r²SCAN+rVV10 run on orthorhombic BiMgBa2As (Cmc21) finished: C_V at 50 K = 63.5 J/(mol K), C_V at 100 K = 99.0 J/(mol K), C_V at 200 K = 117.0 J/(mol K), C_V at 298 K = 121.0 J/(mol K), C_V at 600 K = 124.0 J/(mol K), C_V at 1000 K = 124.5 J/(mol K)
r²SCAN+rVV10 run on rhombohedral Rh3Te8 (R-3) finished: E_hull = 0.0 meV atom⁻¹, cohesive energy = 3.82 eV per atom, density of states at the Fermi level = 0.30 per eV per atom, γ_bare = 7.8 mJ/(mol K²), ρ = 8.19 g/cc, heat of formation with spin-orbit effects included = -0.403 eV per atom